Simulation summary

Sc4Bi4TeSe3 (space group I4mm, tetragonal) / DFT (r2SCAN) / unit cell volume: 617.3 Å³ / number of formula units Z: 2 / volume per atom: 25.72 Å³